DFT results

La$_{4}$InSbN [Cmcm] / r2SCAN+rVV10 / La 5d projected DOS at the Fermi level (states/eV per La atom): 0.83 / La 4f projected DOS at the Fermi level (states/eV per La atom): 0.10 / In 5s projected DOS at the Fermi level (states/eV per In atom): 0.020 / In 5p projected DOS at the Fermi level (states/eV per In atom): 0.59 / Sb 5s projected DOS at the Fermi level (states/eV per Sb atom): 0.008 / Sb 5p projected DOS at the Fermi level (states/eV per Sb atom): 0.089
Cu2ZnF8 [P21/c] / r²SCAN / volume: 12.0 Å^3/atom
Ca$_{2}$Ni [I4/mcm] / GGA-PBEsol / volume: 24.8 Å^3/atom
SrPdNpO$_{6}$ [P$\bar{3}$1c] / r²SCAN / m$_{e}$* in the ab plane: 4.7 mₑ / electron effective mass m$_{e}$* along the c direction: 20 mₑ
TiTaCo [Fmmm] / EAM (force field) / bulk elastic modulus: 148 GPa
brucite Mg(OH)2 [P-3m1] / r2SCAN+rVV10 / E$_{f}$: -1.91 eV per atom; vs experiment: formation enthalpy -925 kJ/mol (298 K)
NiTe$_{2}$Br [R$\bar{3}$m] / r²SCAN / density of states at the Fermi level with spin-orbit coupling: 0.33 per eV per atom
HfNiIrAl (110) [F$\bar{4}$3m], top layer HfNiIrAl, then HfNiIrAl / r²SCAN / tensile surface stress τ averaged over in-plane directions: 4.0 N/m
Ba$_{6}$MgIn$_{3}$ [P2$_{1}$/m] / r²SCAN / minimum Ba–In interatomic distance: 3.50 Å / nearest-neighbour Ba–Ba distance: 3.72 Å / minimum Ba–Mg interatomic distance: 3.73 Å
VRh [Cmmm] / r²SCAN / bulk elastic modulus: 226 GPa
beta-cristobalite silica [I$\bar{4}$2d], biaxial ε$_{∥}$ = -2.4%, (100) plane / DD-r2SCANH / calculated band gap E$_{g}$: 10.72 eV; vs experiment: unstrained SiO2 (quartz, P3121): band gap 9.0 eV (approximate)
C8H6O2 [P21/c] / r2SCAN+rVV10 / E$_{f}$: -0.18 eV per atom